First-principles data

At the HSE06 level, an Yb atom occupying an Al site (Yb_Al) in amorphous AlN (atomic ratio Al:N = 50:50) (remark: this method failed its lab check in oxides; a learned potential made the glass; the carrier often lies away from the defect) shows a standard deviation of the thermodynamic transition level ε(+1/0) with respect to the VBM, over sites of 0.34 eV.